Calculated properties

formula & symmetry & functional & electron MFP at 300 K from r²SCAN [nm] \\
\hline
Ti$_{6}$Si$_{2}$B & P$\bar{6}$2m, No. 189 & phonons alone in r2SCAN, at 300 K & 6.6 \\